- Cu2PdO4 (P-1), at 600 K: r2SCAN a-axis lattice thermal conductivity 7.7 W m-1 K-1, lattice thermal conductivity along the b axis 6.4 W m-1 K-1, lattice thermal conductivity along the c axis 6.7 W m-1 K-1
- La(CN2)Br (P2_1/m, monoclinic), T = 300 K: r2SCAN lattice thermal conductivity (kL) 3.8 W m-1 K-1, kL (no isotope scattering) 3.8 W m-1 K-1, lattice thermal conductivity of a polycrystal with 100 nm grains 2.9 W m-1 K-1, thermal diffusivity of the lattice 2.1 mm²/s, heat capacity at constant volume (Cv) 1.82 MJ/(m³ K), heat-capacity-weighted anharmonic linewidth-to-frequency ratio in percent 1.8